At the r2SCAN+U+rVV10 level, C14H18Co2N2O14 (space group P-1) shows a net magnetic moment μ of 0.00 μ_B/atom. According to r2SCAN+rVV10, CeOAt (space group P4/nmm) has a magnitude of the spin contribution to the cerium magnetic moment in the presence of SOC of 0.92 μ_B. According to DFT (PBEsol), Ir3Co4Pt (space group P4mm) has a formation energy from the elements of 0.08 eV/atom. At the HSE06 hybrid DFT level, CoPtGe (space group F-43m) (remark: doubtful: a missing or small moment may come from starting with too little spin, or none) shows a formation energy from the elements of -0.08 eV/atom. At the r2SCAN meta-GGA level, Sc5HfPd4 (space group P4/mmm) shows a minimum scandium–palladium bond distance d_min of 2.83 Å and a minimum scandium–hafnium bond distance d_min of 3.18 Å. At the r2SCAN+SOC level, ordered Rb0.5Na0.5ZnBr3 (space group C2/c) shows a VB spin splitting of 0.00 meV, a spin-splitting coefficient αVB of 0.00 eV Å, a conduction band spin-splitting energy of 0.00 meV and a coefficient α of the linear-in-k spin splitting in the conduction band of 0.00 eV Å. According to MACE-MPA-0 (machine-learned potential), ZrVNiSi3 (space group Amm2) has a bulk modulus B of 132 GPa. According to r2SCAN meta-GGA, La3Rh2Au4 (space group C2/m) has an Au 5d electron count per atom (filled states) of 9.6 and a barycentre of the filled part of the Au 5d band referenced to the Fermi energy of -4.68 eV.